crystal; space group; case; method; remark; result
Ge3 Li2 Nd2; #63; (100) slab, Ge3 Li2 Nd2 termination above Ge3 Li2 Nd2; r2SCAN; -; "outward relaxation of surface Nd atoms relative to the slab center -0.15 angstrom; outward relaxation of surface Li atoms relative to the slab center 0.24 angstrom"
Mg3 Mn1 Ni3 O8; #166; -; r2SCAN+U; -; "distance to the convex hull 7 meV atom⁻¹; crystal density 4.92 g/cc"
Au8 Rh1; #139; uniaxial strain ∥ [001]: +1.5%; PBEsol; -; theoretical VBM–CBM gap 0.00 eV
HoAs; Fm-3m; -; HSE06; -; "intrinsic Seebeck coefficient at 300 K with DOS scattering -4 μV K⁻¹; intrinsic Seebeck coefficient at 600 K with DOS scattering -7 μV K⁻¹; intrinsic Seebeck coefficient at 900 K with DOS scattering -9 μV K⁻¹"
Al1 B1 Ca1 O4; #37; interstitial hydrogen (H_i), growth conditions most conducive to defect formation; r2SCAN with HSE06 band edges; -; "formation energy at the VBM for charge state +1 -1.97 eV; formation energy at the VBM for charge state 0 3.36 eV; formation energy at the VBM for charge state -1 6.79 eV"
strontium monofluorophosphate; #14; -; r2SCAN; -; "Vzz at the Sr nucleus -5.45 ×10²¹ V/m²; EFG asymmetry parameter η at the Sr site 0.59; Sr quadrupolar coupling constant CQ (absolute value) 40.2 MHz; max. NQR freq. (Sr) 6.50 MHz; Vzz at the P nucleus 9.11 ×10²¹ V/m²; EFG asymmetry parameter η at the P site 0.16"
C8H12I2Se; #15; -; r2SCAN+rVV10; -; occupied I 5p band centre relative to the VBM -1.77 eV
tetragonal CuGaSe2(101)/tetragonal AgGaS2(101) heterojunction; -; -; r2SCAN+rVV10 with HSE06 band edges; not checked against measurements; "valence-band offset (CuGaSe2 minus AgGaS2) 0.85 eV; conduction-band offset (CuGaSe2 minus AgGaS2) -0.06 eV"
B3 Ga1 N2 P2; -; atomically thin sheet; GW (G0W0 from r2SCAN); -; theoretical min. direct gap 3.810 eV
Al3 Co2 Ru1; #123; (110) slab, 4.1 Å thick; HSE12; doubtful; highest spin moment of any atom 1.748 Bohr magnetons
amorphous Al2O3-MgO-Y2O3 (molar ratio 56.5:38.7:4.8); -; -; r2SCAN+rVV10; "a learned potential made the glass; this method failed its lab check; its conductivities tend to be low"; κAF(600 K) 1.67 W/mK
AgHg2AlS4; I-42m; -; r2SCAN; -; "theoretical direct gap Eg^dir 0.91 eV; theoretical E_gap with SO coupling 0.84 eV"
Cl6 Li1 Nb1 Rb1; #163; -; r2SCAN+rVV10; -; "EFG asymmetry parameter η at the Nb site 0.00; Nb quadrupolar coupling constant CQ (absolute value) 127 MHz; max. NQR freq. (Nb) 21.2 MHz; Vzz at the Cl nucleus 8.06 ×10²¹ V/m²; EFG asymmetry parameter η at the Cl site 0.39; Cl quadrupolar coupling constant CQ (absolute value) 15.9 MHz"
Ni1 O8 V3; #5; -; r2SCAN+U; -; highest spin moment in any atom-centred sphere 1.65 Bohr magnetons
YTaO4; P21/c; holes; r2SCAN with spin–orbit coupling; -; "(PF/τ)_max (300 K) 9.3 ×10¹⁰ W/(m K² s); (PF/τ)_max (600 K) 21 ×10¹⁰ W/(m K² s); (PF/τ)_max (900 K) 31 ×10¹⁰ W/(m K² s)"
Ge3 P1 S4 Y8; #166; neutral interstitial yttrium (Y_i), supercell size: 32 atoms, reference: pure elements; TM; doubtful: it includes the strain energy of another functional's geometry; E_f 3.95 eV